{"formula": "Ni6AlSn", "sg": "P4/mmm", "xc": "r2SCAN", "electrons per atom (filled shells, Ni 3d)": 8.9, "band centre from the Fermi level (filled shells, Ni 3d) [eV]": -1.93, "electrons per atom (filled shells, Al 3p)": 2.4, "band centre from the Fermi level (filled shells, Al 3p) [eV]": -4.28, "electrons per atom (filled shells, Sn 5s)": 1.5, "band centre from the Fermi level (filled shells, Sn 5s) [eV]": -8.46}
{"formula": "SbNi₂GaO₆", "sg": "#146", "xc": "PBEsol", "energy of formation [eV/atom]": -1.25}
{"formula": "ZrS₂(0001)/La₂SiO₅(101̄) interface", "xc": "r2SCAN+rVV10", "work of separation [J/m²]": 0.341, "shortest distance across [Å]": 2.85, "interface dipole [eV]": 0.105}
{"formula": "Co-Ni-Pt compound Co₂Ni₂Pt₇", "sg": "#2", "xc": "r2SCAN", "computed band gap with spin-orbit coupling [eV]": 0.00}
{"formula": "non-crystalline Ge₃₂Te₆₈", "xc": "a learned potential", "density [g/cm³]": 5.307, "number density [atoms/nm³]": 29.054, "mean coordination": 2.759}
{"formula": "Ti₄ZnAlN₂ (titanium zinc aluminum nitride)", "sg": "#187", "xc": "r2SCAN", "mean interband ε2 from 800 to 2500 nm": 40}
{"formula": "Ti-Al compound TiAl₇", "sg": "#225", "case": "neutral Al vacancy (next to 10 Al and 2 Ti), 32-atom supercell", "xc": "r2SCAN", "density of states within about 0.4 eV of the Fermi level [states/eV per atom]": 0.544}
{"formula": "Sr₂NbO₄ (strontium niobium oxide)", "sg": "#139", "xc": "PBEsol+DMFT at 600 K", "magnetic ions' share of the states at the poorer edge of the gap by DMFT, taken as 0 if there is no gap or a wide band sets it [%]": 0.00}
{"formula": "Ni-Ag-In compound Ni₂AgIn₃", "sg": "#65", "xc": "HSE06", "density of states within about 0.2 eV of the Fermi level [states/eV per atom]": 0.364}
{"formula": "Nb2Co3Ga", "sg": "P63/mmc", "case": "double counting: fixed, kelvin: 600", "xc": "r2SCAN+DMFT at 600 K with a fixed double counting, paramagnetic", "paramagnet's gap by DMFT [eV]": 0.0, "mass enhancement by DMFT": 1.36, "electronic heat capacity coefficient γ by DMFT, per formula unit [mJ/(mol K²)]": 25.6}
{"formula": "Ra₃(AsO₄)₂", "sg": "#147", "xc": "r2SCAN", "remark": "without LO-TO splitting", "top optical phonon [cm-1]": 891}
{"formula": "Ba-Zn-Al compound BaZnAl₃", "sg": "#107", "xc": "HSE06", "energy of formation [eV/atom]": -0.28}
{"formula": "Ba-Cu-Zn compound BaCu₂Zn₃", "sg": "#191", "xc": "r2SCAN", "colour CIELAB (L*)": 85, "colour CIELAB (a*)": 0.00, "colour CIELAB (b*)": 2, "colour CIELAB (C*)": 2}
{"formula": "Ruddlesden-Popper Ba₂RuO₄(110)", "case": "outermost layer a half-occupied layer of O, subsurface Ba₂RuO₂", "xc": "r2SCAN", "work function [eV]": 3.62}
{"formula": "Sr-Rh-Ga compound SrRh₃Ga₂", "sg": "#191", "xc": "HSE06", "lowest optical phonon at the zone centre (negative if imaginary) [cm⁻¹]": 50.98}
{"formula": "Ir-Cu-Zn compound Ir₂CuZn₈", "sg": "#71", "xc": "r2SCAN", "interband ε2 (0.5 eV)": 89, "interband ε2 (0.75 eV)": 53, "interband ε2 (1 eV)": 32, "interband ε2 (1.25 eV)": 21, "interband ε2 (1.5 eV)": 27, "interband ε2 (2 eV)": 18}